Computed values

When InLa3Mg2 in P4/mmm is calculated with DFT-r2SCAN, the distance to the convex hull is 34 meV/atom, the cohesive energy per atom is 3.23 eV atom⁻¹, the electronic density of states at the Fermi level N(EF) is 1.16 per eV per atom, the unrenormalised electronic heat capacity coefficient is 16.38 mJ/(mol K²) and the density is 5.11 g/cm3.

We ran DFT-r2SCAN on Co3GeU2 in P63/mmc and found that its constant-volume heat capacity at 50 K is 44.4 J/(mol K), its constant-volume heat capacity at 100 K is 96.6 J/(mol K), its constant-volume heat capacity at 200 K is 132.0 J/(mol K), its constant-volume heat capacity at 298 K is 141.0 J/(mol K), its constant-volume heat capacity at 600 K is 147.6 J/(mol K) and its constant-volume heat capacity at 1000 K is 148.8 J/(mol K).